First-principles data

Formula  Symmetry  Theory  Largest Bi–ligand distance in the first coordination shell [Å]
BiSc4Se3  Pmmm  r2SCAN  2.934